Simulation summary

Within PBE+U, PbVAlO₄ in Cmce, orthorhombic is found to have a unit cell volume of 724.1 Å³ and a number of atoms in the cell of 56.

Within PBEsol, ScCoPtAg in Pmmm, orthorhombic is found to have a unit cell volume of 59.60 Å³ and a number of formula units Z of 1.

Within MACE-MPA-0 (machine-learned potential), ScInN₂ in R3̄m, rhombohedral is found to have a unit cell volume (hexagonal axes) of 146.0 Å³ and a number of atoms in the cell of 12.

Within HSE06, W3S8O in Cmmm is found to have a unit cell volume (Z = 2) of 624.4 Å³ and a volume per atom of 26.02 Å³.

CuNiS₄ in P2₁/c, monoclinic was studied in PBE, where its unit cell volume equals 187.8 Å³ and its number of atoms in the cell equals 12.

B4P2AsSb in Amm2 was studied in GFN1-xTB (tight binding), where its unit cell volume (Z = 2) equals 213.8 Å³.

MgRhSb in F-43m was studied in r²SCAN+rVV10, where its unit cell volume equals 236.2 Å³, its number of formula units Z equals 4 and its volume per atom equals 19.68 Å³.

antifluorite Na₂Te was studied in PBE, where its unit cell volume equals 391.9 Å³, its number of atoms in the cell equals 12 and its volume per atom equals 32.66 Å³.

SiC in P3m1, trigonal was studied in PET-OMat-S (machine-learned potential), where its unit cell volume (Z = 6) equals 129.0 Å³.

Cs2NiCl5 in P4/mmm was studied in PBEsol, where its unit cell volume equals 247.4 Å³, its number of atoms in the cell equals 8 and its volume per atom equals 30.93 Å³.

Within MS2, hexagonal diamond Sn in P6₃/mmc, hexagonal is found to have a unit cell volume (4 atoms) of 139.1 Å³.

FePt in Pm3̄m, cubic was studied in r²SCAN (remark: not the ground state), where its unit cell volume equals 28.38 Å³ and its number of formula units Z equals 1.

Within LDA, Al₄SiC₄ in Pmmn, orthorhombic is found to have a unit cell volume (Z = 4) of 393.5 Å³ and a volume per atom of 10.93 Å³.

CdZnCl₄ in I4̄, tetragonal was studied in PBEsol, where its unit cell volume (12 atoms) equals 333.8 Å³ and its volume per atom equals 27.82 Å³.

SnCd₃SSe₃ in R3m, rhombohedral was studied in r²SCAN, where its unit cell volume (hexagonal axes) equals 559.1 Å³ and its number of atoms in the cell equals 24.

Sc₄InGa₃N₈ in P2/m, monoclinic was studied in PBEsol, where its unit cell volume equals 174.0 Å³ and its number of formula units Z equals 1.

Sc₂AlSi₂ in P4/mbm, tetragonal was studied in PBE, where its unit cell volume equals 174.6 Å³ and its number of atoms in the cell equals 10.

Sc6SiSe5 in C2/m was studied in r²SCAN, where its unit cell volume (Z = 2) equals 492.2 Å³.

Within r²SCAN, Cd₂GaPN₄ in Pmn2₁, orthorhombic is found to have a unit cell volume of 197.1 Å³, a number of formula units Z of 2 and a volume per atom of 12.32 Å³.

Within PBE, Er5Ni2Sb in I4/mcm is found to have a unit cell volume (Z = 4) of 755.5 Å³.

CdGa₂Se₃Te in P1, triclinic was studied in PBEsol, where its unit cell volume equals 187.8 Å³ and its number of formula units Z equals 1.

Cs4K4Te3Se in I4mm was studied in PBEsol, where its unit cell volume equals 1047 Å³ and its number of formula units Z equals 2.

UCuAs₂ in P4/nmm, tetragonal was studied in r²SCAN, where its unit cell volume equals 151.9 Å³ and its number of atoms in the cell equals 8.

InGaPSb in Pmm2, orthorhombic was studied in PBEsol+D3(BJ), where its unit cell volume equals 104.3 Å³ and its number of formula units Z equals 1.

Within PBEsol, SnO₂ in P3₂21, trigonal is found to have a unit cell volume (9 atoms) of 148.2 Å³.

Fe2CoNi in Cm was studied in EAM (force field), where its unit cell volume (Z = 2) equals 90.57 Å³ and its volume per atom equals 11.32 Å³.

Within CHGNet 0.3.0 (machine-learned potential), Be in P6₃/mmc, hexagonal is found to have a unit cell volume (2 atoms) of 16.18 Å³ and a volume per atom of 8.088 Å³.

CaPbV₂O₈ in C2/m, monoclinic was studied in r²SCAN+U, where its unit cell volume equals 354.5 Å³ and its number of formula units Z equals 2.

Y₂PtGe₂ in P4/mbm, tetragonal was studied in r²SCAN, where its unit cell volume (10 atoms) equals 201.8 Å³.

ReRu in R-3m was studied in PBE, where its unit cell volume (hexagonal axes, 6 atoms) equals 86.24 Å³.

Within r²SCAN+U, BaFe4InO7 in Imm2 is found to have a unit cell volume of 351.8 Å³ and a number of atoms in the cell of 26.

Within r²SCAN, Ag₆InSb in Pmm2, orthorhombic is found to have a unit cell volume of 151.1 Å³ and a number of atoms in the cell of 8.